orthorhombic Ba2In2O5 (010) [Pmm2], top layer half a plane of InO, then O by r²SCAN => surface energy per unit area 1.28 J/m2
tetragonal Ti12RhGa3 [P4/mmm] by r²SCAN => 3d-projected local density of states at the Fermi level per eV per titanium atom 1.05, 4d-projected local density of states at the Fermi level per eV per rhodium atom 0.48, 4s-projected local density of states at the Fermi level per eV per gallium atom 0.008, 4p-projected local density of states at the Fermi level per eV per gallium atom 0.11
orthorhombic Hf3Ta2B6 [Cmmm] by r²SCAN => net spin moment 0.00 Bohr magnetons per atom
Ca5Si3/Si (001) interface, with segregated Al by r2SCAN with HSE06 band edges (remark: this method failed its lab check) => n-type Schottky barrier height 0.89 eV, p-type Schottky barrier height 0.23 eV
trigonal Ca4Ta2O9 [P-3c1], at 600 kelvin by r²SCAN => phonon thermal conductivity (κph) 2.7 W m-1 K-1, isotopically pure lattice thermal conductivity 2.7 W m-1 K-1, lattice thermal conductivity at a crystallite size of 100 nm 2.2 W m-1 K-1, lattice thermal diffusivity (D_lat) 0.93 mm²/s, heat capacity at constant volume (Cv) 2.87 MJ/(m³ K), heat-capacity-weighted anharmonic linewidth (% of frequency) 4.5
cubic Li2ZnGa [F-43m] by r²SCAN => CIELAB lightness 72, a* 47, colour coordinate b* 16, chroma in the CIE L*a*b* colour space 50
tetragonal Sr2Cu4AlGe3 [P-4m2] by r²SCAN => real part ε1 of the complex permittivity for 633 nm light -5.6, optical dielectric constant (imaginary part, 633 nm) 10
tetragonal Sm2Pd2Cd [P4/mbm] by r²SCAN => wavelength of the dip in R(λ) 440 nm, R_min at the reflectivity dip 45 %
triclinic K2Mg(H2P2O7)2·2H2O [P-1], p-type conduction by r2SCAN+SOC (remark: The holes are so heavy that they may hop rather than move in bands, which the calculation assumes) => thermoelectric power at 300 K and a carrier density of 1e+18 cm⁻³ 779 μV/K, thermoelectric power at 300 K and a carrier density of 1e+19 cm⁻³ 580 μV/K, thermoelectric power at 300 K and a carrier density of 1e+20 cm⁻³ 382 μV/K, thermoelectric power at 300 K and a carrier density of 1e+21 cm⁻³ 179 μV/K
wurtsalt ZnZrN2 [P3m1], (11-20) surface, ending in ZnZrN2 over ZnZrN2 by r²SCAN => depth of empty surface states below the conduction band minimum 0.13 eV, direction-averaged surface stress (tensile positive) 0.3 N/m
W2TeSe2S [P3m1] by r2SCAN+rVV10 => G 37.9 GPa, modulus of elasticity 91.6 GPa, Poisson coefficient 0.21, ρ 8.99 g/cm^3, modulus of hydrostatic compression 40.2 GPa, A^U 4.1
tetragonal Ba2TaO4 (101) [I4/mmm], top layer O, then Ba by r²SCAN => E_vac − EF 0.96 eV